Simulation summary

C₆H₁₆Br₄N₂Pb [P2₁/c] by r²SCAN shifted to the HSE06 gap+SOC => index of refraction for 589 nm light polarized perpendicular to the bc-plane 1.88, refractive index for 589 nm light polarised parallel to the b-axis 1.95, RI at 589 nm (along c) 1.98
Rb₃La₂NpSe₆ [C2/m] by r²SCAN+rVV10 shifted to the HSE06 gap => index of refraction at 589 nm for light polarized perpendicular to the ab-plane 2.23, refractive index for 589 nm light polarised parallel to the b-axis 2.41, refractive index na at 589 nm 2.55
YScO3 [R-3] by r²SCAN shifted to the HSE06 gap => RI at 589 nm (polarization ⊥ c) 2.00, RI at 589 nm (along c) 1.94
Cs3Pr2ScSe6 [C2/m] by r²SCAN+rVV10 shifted to the HSE06 gap => index of refraction at 589 nm for light polarized perpendicular to the ab-plane 2.41, refractive index for 589 nm light polarised parallel to the b-axis 2.56, refractive index na at 589 nm 2.56
NaBiCd₂F₈ [I4/mmm] by r²SCAN shifted to the HSE06 gap+SOC => RI at 589 nm (polarization ⊥ c) 1.67, RI at 589 nm (along c) 1.69
BaLa₂(Te₃O₈)(TeO₃)₂ [C2/c] by r²SCAN shifted to the HSE06 gap => refractive index at 589 nm in a direction 8° from the a axis 2.02, refractive index for 589 nm light polarised parallel to the b-axis 2.05, refractive index at 589 nm for light polarized nearly perpendicular to the ab plane 2.11
NpHCl₆ [P1̄] by r²SCAN+rVV10 shifted to the HSE06 gap => refractive index at 589 nm in a direction 64° from the a axis 1.79, refractive index at 589 nm in a direction 29° from the b axis 2.00, n at 589 nm along the indicatrix axis 16° from the crystallographic c axis 2.10
Al₄(P₂S₆)₃ [C2] by r²SCAN+rVV10 shifted to the HSE06 gap => index of refraction at 589 nm for light polarized perpendicular to the ab-plane 2.29, refractive index na at 589 nm 2.71, refractive index for 589 nm light polarised parallel to the b-axis 2.72
erbium pyrogermanate (Er₂Ge₂O₇) by r²SCAN shifted to the HSE06 gap => RI at 589 nm (polarization ⊥ c) 1.84, RI at 589 nm (along c) 1.82 [lab value: Er2Ge2O7 (α): refractive index 1.89]
C₆H₁₈FeHgN₄Sb₂Se₅ [P1̄] by r²SCAN+rVV10 shifted to the HSE06 gap => n at 589 nm along the indicatrix axis 62° from the crystallographic c axis 2.37, n at 589 nm along the indicatrix axis 28° from the crystallographic c axis 2.41, refractive index at 589 nm in a direction 41° from the a axis 2.75
GeSi [C2/m] by r²SCAN shifted to the HSE06 gap => refractive index for 589 nm light polarised parallel to the b-axis 4.04, refractive index na at 589 nm 4.34, RI at 589 nm (along c) 4.61
OsSe₂Br₁₂ [C2/m] by r²SCAN+rVV10 shifted to the HSE06 gap => refractive index for 589 nm light polarised parallel to the b-axis 2.76, RI at 589 nm (along c) 2.82, index of refraction for 589 nm light polarized perpendicular to the bc-plane 3.20
Li₃Ni₂Co₂O₈ [P1̄] by r²SCAN+U shifted to the HSE06 gap => n at 589 nm along the indicatrix axis 48° from the crystallographic c axis 2.82, refractive index at 589 nm in a direction 22° from the b axis 2.86, refractive index at 589 nm in a direction 30° from the a axis 3.42
HgCl₂·H₂O [Cmc2₁] by r²SCAN+rVV10 shifted to the HSE06 gap => refractive index na at 589 nm 1.93, refractive index for 589 nm light polarised parallel to the b-axis 1.75, RI at 589 nm (along c) 1.93
Nb₄Co₅Sb₅ [I4̄] by r²SCAN shifted to the HSE06 gap => RI at 589 nm (polarization ⊥ c) 6.02, RI at 589 nm (along c) 5.93
C₉H₂₄Cl₂N₂O [P1̄] by r²SCAN+rVV10 shifted to the HSE06 gap => refractive index at 589 nm in a direction 32° from the a axis 1.58, n at 589 nm along the indicatrix axis 42° from the crystallographic c axis 1.58, refractive index at 589 nm in a direction 23° from the b axis 1.59
LuNbO4 [P2/c] by r²SCAN shifted to the HSE06 gap => n at 589 nm along the indicatrix axis 9° from the crystallographic c axis 2.14, refractive index for 589 nm light polarised parallel to the b-axis 2.16, refractive index (589 nm, nearly ⊥ bc plane) 2.27
(NH4)2MoF6 [P-3m1] by r²SCAN+U+rVV10 shifted to the HSE06 gap => RI at 589 nm (polarization ⊥ c) 1.60, RI at 589 nm (along c) 1.59
NaMnPaSe₄ [Imma] by r²SCAN+rVV10 shifted to the HSE06 gap => refractive index na at 589 nm 3.18, refractive index for 589 nm light polarised parallel to the b-axis 3.39, RI at 589 nm (along c) 3.17
MnF₃ [P2₁/c] by r²SCAN+U shifted to the HSE06 gap => index of refraction at 589 nm for light polarized perpendicular to the ab-plane 1.69, refractive index for 589 nm light polarised parallel to the b-axis 1.80, refractive index na at 589 nm 1.81
EuEr₂S₄ [Pnma] by r²SCAN shifted to the HSE06 gap => refractive index na at 589 nm 2.57, refractive index for 589 nm light polarised parallel to the b-axis 2.27, RI at 589 nm (along c) 2.44
VBrCl₂ [P1̄] by r²SCAN+U+rVV10 shifted to the HSE06 gap => n at 589 nm along the indicatrix axis 25° from the crystallographic c axis 1.96, refractive index at 589 nm in a direction 51° from the b axis 2.04, refractive index at 589 nm in a direction 29° from the a axis 2.21
CsUOsO₆ [Imma] by r²SCAN shifted to the HSE06 gap => refractive index na at 589 nm 5.76, refractive index for 589 nm light polarised parallel to the b-axis 2.61, RI at 589 nm (along c) 2.85
RbBiZn₂Br₈ [R3̄] by r²SCAN+rVV10 shifted to the HSE06 gap => RI at 589 nm (polarization ⊥ c) 2.11, RI at 589 nm (along c) 2.13